DFT results

Task: estimate the DFT (r2SCAN) result for LaAg3 (P63/mmc).
Answer: optical dielectric constant (real part, 633 nm) -12 and imaginary part of the dielectric function at 633 nm 11

Q: What does r²SCAN+rVV10 give for a cubic SrF2(111)/tetragonal ZrO2(101) junction?
A: The separation work is 0.99 J/m², the d_min (film–substrate) is 2.11 Å and the interface dipole (ID) is -1.29 eV.

Q: What does DFT (r2SCAN) give for Cs2RbSiF7 (Cmmm)?
A: The V_zz(Rb) is 1.12 ×10²¹ V/m², the EFG asymmetry (Rb) is 0.58, the Rb NQCC (absolute value) is 3.61 MHz and the highest Rb NQR frequency is 1.90 MHz.

Q: What does DFT (r2SCAN) give for EuPd2Al3 (P6/mmm)?
A: The Eu 5d PDOS per atom integrated over occupied states is 1.7, the centre of gravity of the occupied Eu 5d states with respect to the Fermi energy is -3.07 eV, the Eu 4f PDOS per atom integrated over occupied states is 6.8, the centre of gravity of the occupied Eu 4f states with respect to the Fermi energy is -0.25 eV, the Pd 4d PDOS per atom integrated over occupied states is 9.3 and the centre of gravity of the occupied Pd 4d states with respect to the Fermi energy is -3.85 eV.

Q: What does DFT (r2SCAN) give for Mo5N6 (P63/mcm)?
A: The atomic volume is 10.4 Å³/atom.

Task: estimate the r²SCAN+rVV10 result for AlTaZrOx glass (Al:Ta:Zr = 78:14:8) (remark: a learned potential made the glass).
Answer: mass density 4.43 g cm⁻³

Task: estimate the r²SCAN+rVV10 result for Ag2CdSiTe2Se2 (C2).
Answer: ρ 5.68 g cm⁻³, signed distance to the hull of all other phases (positive above) 57 meV per atom and cohesive energy of the solid 3.15 eV/atom

Task: estimate the r²SCAN+U+rVV10 result for NiFeCl6 (C2/m).
Answer: m_e* at 3° from [101] 2.1 m_0, m_e* at 4° from [10−1] 14 m_0 and electron effective mass along the b axis 20 m_0

Q: What does DFT (r2SCAN) give for Ba3SrGe2S8 (Pm)?
A: The atomic volume is 27.5 Å³/atom.

Task: estimate the r²SCAN+rVV10 with HSE06 band edges result for C on O's site in Sn2(SO4)3 (P-1) (site 2i at 0.31 0.77 0.03) (remark: further charges may be stable).
Answer: ε(1-/2-) − E_v 2.65 eV and E_c − ε(1-/2-) 1.97 eV

Task: estimate the r²SCAN+DMFT at 600 K with a fixed double counting result for Co5Rh4Be3 (P4/mmm) (double counting: fixed, bands: r2scan, kelvin: 600).
Answer: magnetic-ion contribution to the states at the poorer edge of the DMFT gap (0 if there is no gap or a wide band sets it) 0.00 %

Q: What does DFT (r2SCAN) give for KPN2 (Fd-3m) (remark: doubtful)?
A: The direction-averaged hole mass m_h (harmonic mean) is 0.708 m_0.

Q: What does DFT (r2SCAN) give for LaGaAl3 (I4mm)?
A: The atomic volume is 20.7 Å³/atom.

Task: estimate the r²SCAN with spin–orbit coupling result for holes in Mo2Sb2O11 (R-3m).
Answer: Seebeck coefficient at 900 K and a carrier concentration of 1e+18 cm⁻³ 846 μV/K, Seebeck coefficient at 900 K and a carrier concentration of 1e+19 cm⁻³ 647 μV/K, Seebeck coefficient at 900 K and a carrier concentration of 1e+20 cm⁻³ 449 μV/K and Seebeck coefficient at 900 K and a carrier concentration of 1e+21 cm⁻³ 251 μV/K

Task: estimate the r²SCAN with spin–orbit coupling result for LaTiAsO2 (Cmcm) (remark: The undoped crystal's own electrons and holes change the coefficient by 10 μV/K or more up to 10¹⁹ per cm³ at 300 K, up to 10²⁰ at 600 K and up to 10²⁰ at 900 K, and the second set's often at heavier doping and lower temperature too. Those values, of which some even have their sign reversed, hang on the overlap, and on giving electrons and holes the same relaxation time. r2SCAN can close a real gap. HSE06 gives these bands a gap of 0.04 eV).
Answer: thermopower of the undoped material at 300 K assuming DOS-proportional scattering 30 μV/K, thermopower of the undoped material at 600 K assuming DOS-proportional scattering 44 μV/K and thermopower of the undoped material at 900 K assuming DOS-proportional scattering 47 μV/K

Task: estimate the r²SCAN+rVV10 result for F-43m BAs(110) on I-42m Ag2BaGeS4(001), fit 2.
Answer: separation work 0.743 J/m², d_min (film–substrate) 1.90 Å and interface dipole (ID) 1.05 eV

Task: estimate the DFT (r2SCAN) result for Sc6AgC3 (P2_1/m).
Answer: shear elastic modulus 41.4 GPa, Young's modulus E 109 GPa, ν 0.32, ρ 4.04 g cm⁻³, hydrostatic bulk modulus 98.2 GPa and universal elastic anisotropy (A_U) 1.1

Q: What does hybrid DFT (HSE06) give for a vacant Zn site in Zn2GeSiN4 (I-4) (site 2c at 0 0.5 0.25)?
A: The ε(1-/2-) − E_v is 1.63 eV and the E_c − ε(1-/2-) is 2.37 eV.

Q: What does r²SCAN+rVV10 give for Sc2PtSi (Amm2)?
A: The atomic volume is 18.4 Å³/atom.

Q: What does DFT (r2SCAN) give for BiScO4 (P2/c) (at 600 K)?
A: The a-axis lattice thermal conductivity is 5.4 W m⁻¹ K⁻¹, the κ_lat (b axis) is 4.7 W m⁻¹ K⁻¹ and the c-axis lattice thermal conductivity is 5.8 W m⁻¹ K⁻¹.

Task: estimate the r²SCAN+rVV10 result for Pd(NO3)2·2H2O (P2_1/c).
Answer: C44 16.3 GPa, C55 13.3 GPa, C66 14.4 GPa, C15 9.0 GPa, C25 -3.1 GPa and C35 15.6 GPa

Q: What does r²SCAN+rVV10 give for SrInSnH (P3m1)?
A: The V_zz(Sr) is 2.64 ×10²¹ V/m², the EFG asymmetry (Sr) is 0.00, the Sr NQCC (absolute value) is 19.5 MHz, the highest Sr NQR frequency is 3.25 MHz, the V_zz(In) is 7.63 ×10²¹ V/m² and the EFG asymmetry (In) is 0.00.

Q: What does hybrid DFT (HSE06) give for Li2CrUS4 (P2/m)?
A: The calculated direct gap E_g^dir is 1.06 eV.

Q: What does r²SCAN shifted to the HSE06 gap give for CdTa(BF4)F6 (P2_1/c)?
A: The refractive index in the long-wavelength limit is 1.48, the ε_inf is 2.20, the refractive index at 589 nm is 1.49, the static electronic birefringence is 0.013, the birefringence Δn at 589 nm is 0.014 and the Abbe value is 78.